First-principles data

Within DFT-r2SCAN, Ge2 Pd1 Ru1 Y1 [I-4m2, tetragonal] is found to have an unscreened free-carrier plasma energy ħω_p of 3.97 eV, a smallest principal Drude plasma energy ħω_p of 3.37 eV, a first (lowest) plasmon energy of 15.22 eV, a plasmonic FOM (−Re ε/Im ε) at 633 nm of 0.42, an opaque-surface solar absorptance α_sol of 45 % and a luminous transmittance T_lum for a 10 nm thin film of 36 %.

Hf1 Pt2 Sn1 [Cmcm, orthorhombic] was studied in DFT-r2SCAN, where its unscreened free-carrier plasma energy ħω_p equals 4.33 eV, its smallest principal Drude plasma energy ħω_p equals 3.64 eV, its first (lowest) plasmon energy equals 12.98 eV, its opaque-surface solar absorptance α_sol equals 45 %, its luminous transmittance T_lum for a 10 nm thin film equals 23 % and its bandwidth of hyperbolic dispersion equals 0.00 eV.

Pd4 Sn6 Y1 [I-42m, tetragonal] was studied in DFT-r2SCAN, where its unscreened free-carrier plasma energy ħω_p equals 4.02 eV, its smallest principal Drude plasma energy ħω_p equals 3.04 eV, its first (lowest) plasmon energy equals 13.04 eV, its opaque-surface solar absorptance α_sol equals 38 %, its luminous transmittance T_lum for a 10 nm thin film equals 21 % and its bandwidth of hyperbolic dispersion equals 0.00 eV.

inverse Heusler Fe2NiAl was studied in DFT-r2SCAN, where its unscreened free-carrier plasma energy ħω_p equals 5.62 eV, its first (lowest) plasmon energy equals 16.98 eV, its plasmonic FOM (−Re ε/Im ε) at 633 nm equals 0.08, its opaque-surface solar absorptance α_sol equals 41 %, its luminous transmittance T_lum for a 10 nm thin film equals 24 % and its avg. Im ε_inter for λ from 800 to 2500 nm equals 21.

Within DFT-r2SCAN, Ba7 Cl2 O15 Ru4 [R-3m, rhombohedral] is found to have an unscreened free-carrier plasma energy ħω_p of 1.19 eV, a smallest principal Drude plasma energy ħω_p of 0.00 eV, a first (lowest) plasmon energy of 0.68 eV, an above-plasmon transparency window width of 0.55 eV, an opaque-surface solar absorptance α_sol of 84 % and a luminous transmittance T_lum for a 10 nm thin film of 90 %.

Al2 Mg1 Y1 [P4/mmm, tetragonal] was studied in DFT-r2SCAN, where its unscreened free-carrier plasma energy ħω_p equals 5.01 eV, its smallest principal Drude plasma energy ħω_p equals 4.96 eV, its first (lowest) plasmon energy equals 13.79 eV, its opaque-surface solar absorptance α_sol equals 41 %, its luminous transmittance T_lum for a 10 nm thin film equals 16 % and its bandwidth of hyperbolic dispersion equals 0.00 eV.

Within r²SCAN+rVV10, Sb1 Te3 Y4 [Cmmm, orthorhombic] is found to have an unscreened free-carrier plasma energy ħω_p of 4.55 eV, a smallest principal Drude plasma energy ħω_p of 4.35 eV, a first (lowest) plasmon energy of 1.74 eV, an above-plasmon transparency window width of 0.00 eV, an opaque-surface solar absorptance α_sol of 51 % and a luminous transmittance T_lum for a 10 nm thin film of 69 %.

Hf1 Ni2 Sc1 [Fm-3m, cubic] was studied in DFT-r2SCAN, where its unscreened free-carrier plasma energy ħω_p equals 5.93 eV, its first (lowest) plasmon energy equals 13.78 eV, its opaque-surface solar absorptance α_sol equals 43 %, its luminous transmittance T_lum for a 10 nm thin film equals 39 % and its avg. Im ε_inter for λ from 800 to 2500 nm equals 14.

Ga2 La1 Rh2 [P4/nmm, tetragonal] was studied in DFT-r2SCAN, where its unscreened free-carrier plasma energy ħω_p equals 3.82 eV, its smallest principal Drude plasma energy ħω_p equals 2.78 eV, its first (lowest) plasmon energy equals 13.33 eV, its opaque-surface solar absorptance α_sol equals 40 %, its luminous transmittance T_lum for a 10 nm thin film equals 23 % and its bandwidth of hyperbolic dispersion equals 0.00 eV.

Within DFT-r2SCAN, As2 Ba1 Pd1 [Cmcm, orthorhombic] is found to have an unscreened free-carrier plasma energy ħω_p of 3.79 eV, a smallest principal Drude plasma energy ħω_p of 2.03 eV, a first (lowest) plasmon energy of 12.11 eV, a plasmonic FOM (−Re ε/Im ε) at 633 nm of 0.19, an opaque-surface solar absorptance α_sol of 46 % and a luminous transmittance T_lum for a 10 nm thin film of 46 %.

Within DFT-r2SCAN, B2 YZn is found to have an unscreened free-carrier plasma energy ħω_p of 4.45 eV, a first (lowest) plasmon energy of 12.77 eV, an opaque-surface solar absorptance α_sol of 48 %, a luminous transmittance T_lum for a 10 nm thin film of 26 % and an avg. Im ε_inter for λ from 800 to 2500 nm of 12.

Ga1 Pd1 Sc1 [P63/mmc, hexagonal] was studied in DFT-r2SCAN, where its unscreened free-carrier plasma energy ħω_p equals 5.17 eV, its smallest principal Drude plasma energy ħω_p equals 4.55 eV, its first (lowest) plasmon energy equals 13.47 eV, its plasmonic FOM (−Re ε/Im ε) at 633 nm equals 0.14, its opaque-surface solar absorptance α_sol equals 43 % and its luminous transmittance T_lum for a 10 nm thin film equals 33 %.

Within DFT-r2SCAN, TiNb2 [I4/mmm] is found to have an unscreened free-carrier plasma energy ħω_p of 6.15 eV, a smallest principal Drude plasma energy ħω_p of 4.96 eV, a first (lowest) plasmon energy of 10.60 eV, a plasmonic FOM (−Re ε/Im ε) at 633 nm of 0.40, an opaque-surface solar absorptance α_sol of 32 % and a luminous transmittance T_lum for a 10 nm thin film of 25 %.

Nb2 Pt1 Ti1 [Ama2, orthorhombic] was studied in DFT-r2SCAN, where its unscreened free-carrier plasma energy ħω_p equals 3.29 eV, its smallest principal Drude plasma energy ħω_p equals 3.19 eV, its first (lowest) plasmon energy equals 13.65 eV, its plasmonic FOM (−Re ε/Im ε) at 633 nm equals 0.21, its opaque-surface solar absorptance α_sol equals 33 % and its luminous transmittance T_lum for a 10 nm thin film equals 13 %.

Within DFT-r2SCAN, BaLaZn4 [Imm2] is found to have an unscreened free-carrier plasma energy ħω_p of 3.16 eV, a smallest principal Drude plasma energy ħω_p of 2.75 eV, a first (lowest) plasmon energy of 11.08 eV, a plasmonic FOM (−Re ε/Im ε) at 633 nm of 0.31, an opaque-surface solar absorptance α_sol of 36 % and a luminous transmittance T_lum for a 10 nm thin film of 27 %.

Within DFT-r2SCAN, Al1 Hf1 Zr1 [P63/mmc, hexagonal] is found to have an unscreened free-carrier plasma energy ħω_p of 3.98 eV, a smallest principal Drude plasma energy ħω_p of 3.48 eV, a first (lowest) plasmon energy of 16.23 eV, an opaque-surface solar absorptance α_sol of 46 %, a luminous transmittance T_lum for a 10 nm thin film of 22 % and a bandwidth of hyperbolic dispersion of 0.00 eV.

Ir1 N1 Ta3 [Cmcm, orthorhombic] was studied in DFT-r2SCAN, where its unscreened free-carrier plasma energy ħω_p equals 3.76 eV, its smallest principal Drude plasma energy ħω_p equals 3.31 eV, its first (lowest) plasmon energy equals 22.40 eV, its opaque-surface solar absorptance α_sol equals 41 %, its luminous transmittance T_lum for a 10 nm thin film equals 20 % and its bandwidth of hyperbolic dispersion equals 0.00 eV.

Ca2 Sb4 Sn1 [P-4m2, tetragonal] was studied in r²SCAN+rVV10, where its unscreened free-carrier plasma energy ħω_p equals 4.40 eV, its smallest principal Drude plasma energy ħω_p equals 1.31 eV, its first (lowest) plasmon energy equals 14.04 eV, its opaque-surface solar absorptance α_sol equals 47 %, its luminous transmittance T_lum for a 10 nm thin film equals 39 % and its bandwidth of hyperbolic dispersion equals 0.69 eV.

B4 N3 Ni4 Y3 [I4/mmm, tetragonal] was studied in DFT-r2SCAN, where its unscreened free-carrier plasma energy ħω_p equals 4.26 eV, its smallest principal Drude plasma energy ħω_p equals 3.97 eV, its first (lowest) plasmon energy equals 14.74 eV, its opaque-surface solar absorptance α_sol equals 51 %, its luminous transmittance T_lum for a 10 nm thin film equals 38 % and its bandwidth of hyperbolic dispersion equals 0.00 eV.

Within DFT-r2SCAN, Ir4 Rh1 [I4/m, tetragonal] is found to have an unscreened free-carrier plasma energy ħω_p of 9.38 eV, a smallest principal Drude plasma energy ħω_p of 9.29 eV, a plasmonic FOM (−Re ε/Im ε) at 633 nm of 0.67, an opaque-surface solar absorptance α_sol of 20 %, a luminous transmittance T_lum for a 10 nm thin film of 9 % and a bandwidth of hyperbolic dispersion of 0.00 eV.

YZnGe2 [I4/mmm] was studied in DFT-r2SCAN, where its unscreened free-carrier plasma energy ħω_p equals 4.56 eV, its smallest principal Drude plasma energy ħω_p equals 3.60 eV, its first (lowest) plasmon energy equals 15.56 eV, its plasmonic FOM (−Re ε/Im ε) at 633 nm equals 0.05, its opaque-surface solar absorptance α_sol equals 41 % and its luminous transmittance T_lum for a 10 nm thin film equals 30 %.

Ag1 Sb1 Te1 [C2/m, monoclinic] was studied in r²SCAN+rVV10, where its unscreened free-carrier plasma energy ħω_p equals 4.41 eV, its smallest principal Drude plasma energy ħω_p equals 2.81 eV, its first (lowest) plasmon energy equals 15.43 eV, its plasmonic FOM (−Re ε/Im ε) at 633 nm equals 0.07, its opaque-surface solar absorptance α_sol equals 39 % and its luminous transmittance T_lum for a 10 nm thin film equals 17 %.

Au2 In1 Sr1 Zn1 [I-4m2, tetragonal] was studied in DFT-r2SCAN, where its unscreened free-carrier plasma energy ħω_p equals 5.95 eV, its smallest principal Drude plasma energy ħω_p equals 5.12 eV, its first (lowest) plasmon energy equals 10.29 eV, its plasmonic FOM (−Re ε/Im ε) at 633 nm equals 0.85, its opaque-surface solar absorptance α_sol equals 28 % and its luminous transmittance T_lum for a 10 nm thin film equals 32 %.

Within DFT-r2SCAN, Ho5 Ni2 Sb1 [I4/mcm, tetragonal] is found to have an unscreened free-carrier plasma energy ħω_p of 2.14 eV, a smallest principal Drude plasma energy ħω_p of 2.09 eV, a first (lowest) plasmon energy of 14.30 eV, a plasmonic FOM (−Re ε/Im ε) at 633 nm of 0.11, an opaque-surface solar absorptance α_sol of 44 % and a luminous transmittance T_lum for a 10 nm thin film of 30 %.